DFT results

Within r2SCAN, Sr4Zr3TiO12 in P21 is found to have an electron self-trapping energy of 0.60 eV, a depth of the self-trapped electron's level of 1.54 eV and a self-trapping energy of an electron on a metal or metalloid of 0.60 eV.

Within r2SCAN, RbNaTiGeO5 in Aem2 is found to have an electron self-trapping energy of 1.07 eV, a depth of the self-trapped electron's level of 2.25 eV and a self-trapping energy of an electron on a metal or metalloid of 1.07 eV.